Simulation summary

formula	space group	functional	result
BiAuO2	Pnma, no. 62	r2SCAN	unit-cell volume (16 atoms) 271.0 Å³; volume per atom 16.94 Å³
Ti2Rh2AsP	P-4m2, no. 115	r2SCAN	unit cell volume 97.07 Å³; number of formula units Z 1